## amorphous ZrO2 covered by HfMo
r2SCAN with HSE06 band edges results
remark: a learned potential made the glass; doubtful
p-SBH: 4.171 eV

## amorphous Ga0.6Ca0.4O1.11N0.12 gate dielectric on GaN
r2SCAN with hybrid band edges results
remark: a learned potential made the glass
valence band lineup (GaN measured from Ga0.6Ca0.4O1.11N0.12): 0.731 eV

## amorphous Al2O3 covered by crystalline Pd3Mo, with 2 interfacial O atoms per nm²
r2SCAN with HSE06 band edges results
remark: a learned potential made the glass; doubtful
p-SBH: 3.587 eV

## amorphous Ti0.7Ga0.3O1.85 on monolayer MoTe2
r2SCAN with hybrid band edges results
remark: a learned potential made the glass; this method failed its lab check
valence band lineup (MoTe2 measured from Ti0.7Ga0.3O1.85): 3.504 eV

## amorphous ZrO2 covered by crystalline Mo3TaC4, with 7 interfacial O atoms per nm²
r2SCAN with HSE06 band edges results
remark: a learned potential made the glass; doubtful
p-SBH: 3.483 eV

## amorphous Al2O3 covered by crystalline Tc3Ag, with 4.5 interfacial O atoms per nm²
r2SCAN with HSE06 band edges results
remark: a learned potential made the glass; doubtful
p-SBH: 3.606 eV

## amorphous Al0.6Si0.4O0.68N0.68 gate dielectric on 4H-SiC
r2SCAN with hybrid band edges results
remark: a learned potential made the glass
valence band lineup (4H-SiC measured from Al0.6Si0.4O0.68N0.68): 0.956 eV

## amorphous HfO2 covered by crystalline TiWN2, with 2 interfacial O atoms per nm²
r2SCAN with HSE06 band edges results
remark: a learned potential made the glass; doubtful
p-SBH: 3.706 eV

## monolayer Bi2Se3 on HfTe2
r2SCAN+rVV10 with HSE06 band edges results
remark: this method failed a lab check: a barrier's change between two contacts, against spectra
p-SBH: 1.371 eV

## largely disordered CaMg on amorphous HfO2
r2SCAN with HSE06 band edges results
remark: a learned potential made the glass; doubtful
p-SBH: 4.752 eV

## amorphous HfO2 covered by crystalline WZr, with 7 interfacial O atoms per nm²
r2SCAN with HSE06 band edges results
remark: a learned potential made the glass; doubtful
p-SBH: 4.351 eV

## amorphous HfSiO4 covered by crystalline W3MoN4, with 4.5 interfacial O atoms per nm²
r2SCAN with HSE06 band edges results
remark: a learned potential made the glass; doubtful
p-SBH: 3.66 eV